Q: What does r²SCAN give for Ta2Pd3S8 [Pbam] (at 300 K)?
A: The cubic anharmonic force as a percentage of the harmonic force at classical thermal displacements is 15, the 4ph percentage of the scattering rate of heat-carrying modes is 5 and the percentage of lattice thermal conductivity from wave-like tunnelling is 1.

Task: estimate the r²SCAN+rVV10 result for Cs2PdSb2 [#63] (at a temperature of 300 K).
Answer: cubic anharmonic force as a percentage of the harmonic force at classical thermal displacements 25, 4ph percentage of the scattering rate of heat-carrying modes 25 and percentage of lattice thermal conductivity from wave-like tunnelling 21

Task: estimate the r²SCAN result for ScAl3N4 [#8] (at a temperature of 300 K).
Answer: cubic anharmonic force as a percentage of the harmonic force at classical thermal displacements 13, 4ph percentage of the scattering rate of heat-carrying modes 2 and percentage of lattice thermal conductivity from wave-like tunnelling 0.00

Q: What does r²SCAN give for Al4SiO8 [#12] (at a temperature of 600 K)?
A: The cubic anharmonic force as a percentage of the harmonic force at classical thermal displacements is 16, the 4ph percentage of the scattering rate of heat-carrying modes is 7 and the percentage of lattice thermal conductivity from wave-like tunnelling is 9.

Q: What does r²SCAN+U give for Ca3MgFe2(CO3)6 [#2] (at a temperature of 600 K)?
A: The cubic anharmonic force as a percentage of the harmonic force at classical thermal displacements is 18 and the 4ph percentage of the scattering rate of heat-carrying modes is 23.

Task: estimate the r²SCAN result for alpha-In(IO3)3 (at a temperature of 600 K).
Answer: cubic anharmonic force as a percentage of the harmonic force at classical thermal displacements 23, 4ph percentage of the scattering rate of heat-carrying modes 32 and percentage of lattice thermal conductivity from wave-like tunnelling 64

Task: estimate the r²SCAN+U result for CaMnGeO4 [Pnma] (at 600 K).
Answer: cubic anharmonic force as a percentage of the harmonic force at classical thermal displacements 23, 4ph percentage of the scattering rate of heat-carrying modes 10 and percentage of lattice thermal conductivity from wave-like tunnelling 21

Q: What does r²SCAN+U give for CsFe3(SeO3)2F6 [#164] (at a temperature of 300 K)?
A: The cubic anharmonic force as a percentage of the harmonic force at classical thermal displacements is 17, the 4ph percentage of the scattering rate of heat-carrying modes is 16 and the percentage of lattice thermal conductivity from wave-like tunnelling is 21.

Q: What does r²SCAN give for YCuZnP2 [#156] (at a temperature of 300 K)?
A: The cubic anharmonic force as a percentage of the harmonic force at classical thermal displacements is 20, the 4ph percentage of the scattering rate of heat-carrying modes is 23 and the percentage of lattice thermal conductivity from wave-like tunnelling is 2.

Q: What does r²SCAN give for RhF4 [#43] (at a temperature of 300 K)?
A: The cubic anharmonic force as a percentage of the harmonic force at classical thermal displacements is 18, the 4ph percentage of the scattering rate of heat-carrying modes is 13 and the percentage of lattice thermal conductivity from wave-like tunnelling is 4.

Q: What does r²SCAN give for SnGeO4 [#65] (at a temperature of 300 K)?
A: The cubic anharmonic force as a percentage of the harmonic force at classical thermal displacements is 12, the 4ph percentage of the scattering rate of heat-carrying modes is 4 and the percentage of lattice thermal conductivity from wave-like tunnelling is 1.

Q: What does r²SCAN give for Ti2Rh [#139] (at a temperature of 300 K)?
A: The cubic anharmonic force as a percentage of the harmonic force at classical thermal displacements is 10, the 4ph percentage of the scattering rate of heat-carrying modes is 4 and the percentage of lattice thermal conductivity from wave-like tunnelling is 0.00.

Task: estimate the r²SCAN result for Ca4O3F2 [C2/m] (at 300 K).
Answer: cubic anharmonic force as a percentage of the harmonic force at classical thermal displacements 17, 4ph percentage of the scattering rate of heat-carrying modes 6 and percentage of lattice thermal conductivity from wave-like tunnelling 4

Task: estimate the r²SCAN result for Ru2O5 [#12] (at a temperature of 300 K).
Answer: cubic anharmonic force as a percentage of the harmonic force at classical thermal displacements 15, 4ph percentage of the scattering rate of heat-carrying modes 5 and percentage of lattice thermal conductivity from wave-like tunnelling 1

Task: estimate the r²SCAN result for Be2Sn2AsP3 [C2] (at 300 K).
Answer: cubic anharmonic force as a percentage of the harmonic force at classical thermal displacements 16, 4ph percentage of the scattering rate of heat-carrying modes 5 and percentage of lattice thermal conductivity from wave-like tunnelling 0.00

Task: estimate the r²SCAN+rVV10 result for CsYSe4 [P4/nbm] (at 300 K).
Answer: cubic anharmonic force as a percentage of the harmonic force at classical thermal displacements 20, 4ph percentage of the scattering rate of heat-carrying modes 6 and percentage of lattice thermal conductivity from wave-like tunnelling 7

Q: What does r²SCAN give for La2Mo3O12 [#15] (at a temperature of 600 K)?
A: The cubic anharmonic force as a percentage of the harmonic force at classical thermal displacements is 20, the 4ph percentage of the scattering rate of heat-carrying modes is 22 and the percentage of lattice thermal conductivity from wave-like tunnelling is 56.

Q: What does r²SCAN give for LiSr2CoN2 [#136] (at a temperature of 600 K)?
A: The cubic anharmonic force as a percentage of the harmonic force at classical thermal displacements is 30, the 4ph percentage of the scattering rate of heat-carrying modes is 12 and the percentage of lattice thermal conductivity from wave-like tunnelling is 6.

Q: What does r²SCAN+U give for CoSc2IrO8 [#65] (at a temperature of 300 K)?
A: The cubic anharmonic force as a percentage of the harmonic force at classical thermal displacements is 15, the 4ph percentage of the scattering rate of heat-carrying modes is 6 and the percentage of lattice thermal conductivity from wave-like tunnelling is 4.

Q: What does r²SCAN give for Sm2O2Se [P-3m1] (at 300 K)?
A: The cubic anharmonic force as a percentage of the harmonic force at classical thermal displacements is 15, the 4ph percentage of the scattering rate of heat-carrying modes is 5 and the percentage of lattice thermal conductivity from wave-like tunnelling is 1.

Task: estimate the r²SCAN result for Zn3GaRhO6 [#160] (at a temperature of 600 K).
Answer: cubic anharmonic force as a percentage of the harmonic force at classical thermal displacements 24, 4ph percentage of the scattering rate of heat-carrying modes 15 and percentage of lattice thermal conductivity from wave-like tunnelling 3

Task: estimate the r²SCAN result for NiPdSi2 [#11] (at a temperature of 300 K).
Answer: cubic anharmonic force as a percentage of the harmonic force at classical thermal displacements 18, 4ph percentage of the scattering rate of heat-carrying modes 4 and percentage of lattice thermal conductivity from wave-like tunnelling 2

Task: estimate the r²SCAN result for YScO2S [#99] (at a temperature of 300 K).
Answer: cubic anharmonic force as a percentage of the harmonic force at classical thermal displacements 14, 4ph percentage of the scattering rate of heat-carrying modes 8 and percentage of lattice thermal conductivity from wave-like tunnelling 1

Task: estimate the r²SCAN+rVV10 result for SrCaS2 [P4/nmm] (at 300 K).
Answer: cubic anharmonic force as a percentage of the harmonic force at classical thermal displacements 17, 4ph percentage of the scattering rate of heat-carrying modes 9 and percentage of lattice thermal conductivity from wave-like tunnelling 1

Q: What does r²SCAN+U give for FeGaF6 [#148] (at a temperature of 600 K)?
A: The cubic anharmonic force as a percentage of the harmonic force at classical thermal displacements is 27, the 4ph percentage of the scattering rate of heat-carrying modes is 17 and the percentage of lattice thermal conductivity from wave-like tunnelling is 15.

Q: What does r²SCAN+rVV10 give for BeSnSb2 [#122] (at a temperature of 600 K)?
A: The cubic anharmonic force as a percentage of the harmonic force at classical thermal displacements is 24, the 4ph percentage of the scattering rate of heat-carrying modes is 15 and the percentage of lattice thermal conductivity from wave-like tunnelling is 1.

Task: estimate the r²SCAN+rVV10 result for YIn3Se4 [#166] (at a temperature of 300 K).
Answer: cubic anharmonic force as a percentage of the harmonic force at classical thermal displacements 24, 4ph percentage of the scattering rate of heat-carrying modes 24 and percentage of lattice thermal conductivity from wave-like tunnelling 26

Task: estimate the r²SCAN+U result for BiMn2O2(PO4) [#62] (at a temperature of 300 K).
Answer: cubic anharmonic force as a percentage of the harmonic force at classical thermal displacements 15

Q: What does r²SCAN+rVV10 give for Bi2Te2S [#11] (at a temperature of 300 K)?
A: The cubic anharmonic force as a percentage of the harmonic force at classical thermal displacements is 23, the 4ph percentage of the scattering rate of heat-carrying modes is 14 and the percentage of lattice thermal conductivity from wave-like tunnelling is 18.

Task: estimate the r²SCAN+rVV10 result for In7GaP8 [F-43m] (at 300 K).
Answer: cubic anharmonic force as a percentage of the harmonic force at classical thermal displacements 17 and 4ph percentage of the scattering rate of heat-carrying modes 25

Task: estimate the r²SCAN+rVV10 result for Ca2MgSbAs [#36] (at a temperature of 600 K).
Answer: cubic anharmonic force as a percentage of the harmonic force at classical thermal displacements 26, 4ph percentage of the scattering rate of heat-carrying modes 8 and percentage of lattice thermal conductivity from wave-like tunnelling 10

Task: estimate the r²SCAN+U result for Fe(SeO4)F [#2] (at a temperature of 300 K).
Answer: cubic anharmonic force as a percentage of the harmonic force at classical thermal displacements 16, 4ph percentage of the scattering rate of heat-carrying modes 18 and percentage of lattice thermal conductivity from wave-like tunnelling 10